Formula; Space group; Theory; Remark; Result
TiN; -; BLYP; -; "volume of the conventional unit cell 79.40 Å³; number of atoms in the cell 8"
Zr2TiMo3N6; P312; optB86b-vdW; -; "volume of the conventional unit cell 127.6 Å³; number of formula units Z 1"
SrMgTiPt2; I-4m2; r²SCAN; -; "volume of the conventional unit cell 211.3 Å³; number of atoms in the cell 10"
Ga2Sn2S5; Pna2_1; vdW-DF3-opt2; -; "volume of the conventional unit cell 843.1 Å³; number of formula units Z 4"
NaSeO4; P-1; MACE-MPA-0 (machine-learned potential); -; "volume of the conventional unit cell (12 atoms) 181.9 Å³; volume per atom 15.16 Å³"
Al2Si; P-3m1; HSE06+D3(BJ); -; "volume of the conventional unit cell 53.16 Å³; number of atoms in the cell 3"
Lu2Hf2O7; Ama2; r²SCAN; -; volume of the conventional unit cell (44 atoms) 551.3 Å³
Sr7W16SbO48; P1; HSE06; -; "volume of the conventional unit cell 997.9 Å³; number of formula units Z 1; volume per atom 13.86 Å³"
CdSiTeO6; P312; PBEsol; -; "volume of the conventional unit cell 102.7 Å³; number of formula units Z 1"
ScMnIr4; F-43m; r²SCAN; not the ground state; "volume of the conventional unit cell 393.3 Å³; number of formula units Z 4"
1T-TiSe2; -; vdW-DF3-opt2; -; volume of the conventional unit cell (Z = 1) 63.69 Å³
CdZn3SeS3; Amm2; PET-MAD-S 1.6 (machine-learned potential); -; "volume of the conventional unit cell 347.8 Å³; number of formula units Z 2"